## NbNi₂ (Fd3̄m)
DFT (r2SCAN) results
total spin moment: 1.40 μB/formula unit

## LuIrO₄ (C2/m)
DFT (r2SCAN) results
total spin moment: 0.00 μB/formula unit

## Cs₃KPu₂Br₉ (C2/m)
r2SCAN+rVV10 results
total spin moment: 0.00 μB/formula unit

## ScPt₃B (P4/nmm)
DFT (r2SCAN) results
total spin moment: 0.00 μB/formula unit

## La₂Sb (I4/mmm)
r2SCAN+rVV10 results
remark: the magnetic order is undecided
total spin moment: 0.82 μB/formula unit

## Cs₆PdS₂ (P3̄1m)
r2SCAN+rVV10 results
total spin moment: 0.00 μB/formula unit

## HfCrN₂ (P3m1)
DFT (PBE) results
remark: another spin order may be lower
total spin moment: 2.14 μB/formula unit

## MnMo₂O₄ (P2/m)
r2SCAN+U results
total spin moment: 0.00 μB/formula unit

## Ba₂EuB₆O₁₂ (R3̄)
DFT (r2SCAN) results
total spin moment: 7.00 μB/formula unit

## YSe₂S (Cmcm)
rev-vdW-DF2 results
total spin moment: 0.00 μB/formula unit

## TiTaTc (P3m1)
DFT (r2SCAN) results
total spin moment: 0.00 μB/formula unit

## Zn₃CoTe₄O₁₂ (P1̄)
N12 results
remark: another spin order may be lower
total spin moment: 3.0 μB/formula unit

## Au12S5Br2 (I-42m)
r2SCAN+rVV10 results
total spin moment: 0.00 μB/formula unit

## EuLaPt2Zn2 (P-3m1)
DFT (r2SCAN) results
remark: another spin order may be lower
total spin moment: 7.17 μB/formula unit

## LiGeN₂ (Pna2₁)
DFT (r2SCAN) results
total spin moment: 1.0 μB/formula unit

## Sr₄RhGa (C2/c)
DFT (r2SCAN) results
total spin moment: 0.07 μB/formula unit

## BaZn₃O₄ (Pmn2₁)
DFT (r2SCAN) results
total spin moment: 0.00 μB/formula unit

## Ca₂Cu₃Zn₈Al₆ (P1̄)
DFT (r2SCAN) results
total spin moment: 0.00 μB/formula unit

## Hf4In5Al (P4/m)
r2SCAN+rVV10 results
total spin moment: 0.00 μB/formula unit

## BaHf2SnO6 (R3m)
DFT (r2SCAN) results
total spin moment: 0.00 μB/formula unit

## Ca₂Co₃O₈ (P2/c)
r2SCAN+U results
total spin moment: 0.00 μB/formula unit

## Pt2NiZn (I4/mmm)
TM results
total spin moment: 1.23 μB/formula unit

## Sr₂Au₃Cd₁₄ (R3̄m)
DFT (r2SCAN) results
total spin moment: 0.00 μB/formula unit

## T′-La₂PdO₄
DFT (r2SCAN) results
total spin moment: 0.00 μB/formula unit

## CaCu5-type YCo₅
DFT (PBEsol) results
total spin moment: 6.82 μB/formula unit

## CoNiSiO₄ (P2₁/c)
DFT (r2SCAN) results
total spin moment: 0.00 μB/formula unit

## cubic Lu₂O₃
DFT (r2SCAN) results
total spin moment: 0.00 μB/formula unit

## FeRh4CuGa2 (P4/mmm)
DFT (PBEsol) results
total spin moment: 4.53 μB/formula unit

## ZrNi₉Zn₂ (R3̄m)
DFT (r2SCAN) results
total spin moment: 2.85 μB/formula unit

## Li₂CoO₂ (Ibca)
r2SCAN+U results
total spin moment: 0.00 μB/formula unit

## SnSb₂Te₄ (R3̄m)
hybrid DFT (HSE06) results
total spin moment: 0.00 μB/formula unit

## AgCu(SeO4)2 (P-1)
r2SCAN+U results
total spin moment: 0.00 μB/formula unit